{"compound": "MoSeS/WTeS van der Waals heterostructure", "method": "r²SCAN+rVV10", "binding energy Eb [meV/Å²]": 17.66, "van der Waals gap [Å]": 3.348, "interfacial dipole step ΔV [eV]": 0.023}
{"compound": "In2Se3-tet/SiH van der Waals heterostructure", "method": "r²SCAN+rVV10", "binding energy Eb [meV/Å²]": 7.97, "van der Waals gap [Å]": 2.78, "interfacial dipole step ΔV [eV]": -0.00312}
{"compound": "GaGeTe on SnS", "method": "r²SCAN+rVV10", "binding energy Eb [meV/Å²]": 16.32, "van der Waals gap [Å]": 3.58}
{"compound": "MgI₂/MgAl₂S₄ van der Waals heterostructure", "method": "r²SCAN+rVV10", "binding energy Eb [meV/Å²]": 10.0, "van der Waals gap [Å]": 3.83, "interfacial dipole step ΔV [eV]": -0.00379}
{"compound": "antimonene/HgI₂ van der Waals heterostructure", "method": "r²SCAN+rVV10", "binding energy Eb [meV/Å²]": 9.58, "van der Waals gap [Å]": 3.717, "interfacial dipole step ΔV [eV]": -0.103}
{"compound": "Bi₂Te₃/SnSe van der Waals heterostructure", "method": "r²SCAN+rVV10", "remark": "unreliable, as it has next to no gap", "binding energy Eb [meV/Å²]": 19.3, "van der Waals gap [Å]": 3.35, "interfacial dipole step ΔV [eV]": 0.104}
{"compound": "MoSeS/HgI₂ van der Waals heterostructure", "method": "r²SCAN+rVV10", "binding energy Eb [meV/Å²]": 11.4, "van der Waals gap [Å]": 3.53, "interfacial dipole step ΔV [eV]": 0.0319}
{"compound": "ScOBr/arsenene van der Waals heterostructure", "method": "r²SCAN+rVV10", "binding energy Eb [meV/Å²]": 9.61, "van der Waals gap [Å]": 3.65, "interfacial dipole step ΔV [eV]": -0.0741}
{"compound": "GeS/WSe₂ van der Waals heterostructure", "method": "r²SCAN+rVV10", "binding energy Eb [meV/Å²]": 18.4, "van der Waals gap [Å]": 3.38, "interfacial dipole step ΔV [eV]": 0.0600}
{"compound": "GaSe on TeO2", "method": "r²SCAN+rVV10", "binding energy Eb [meV/Å²]": 13.48, "van der Waals gap [Å]": 3.182, "interfacial dipole step ΔV [eV]": 0.029}
{"compound": "MoSi₂N₄/WSTe van der Waals heterostructure", "method": "r²SCAN+rVV10", "binding energy Eb [meV/Å²]": 19.56, "van der Waals gap [Å]": 3.574, "interfacial dipole step ΔV [eV]": -0.129}
{"compound": "GaSe on PdSe2", "method": "r²SCAN+rVV10", "binding energy Eb [meV/Å²]": 13.09, "van der Waals gap [Å]": 3.367, "interfacial dipole step ΔV [eV]": -0.099}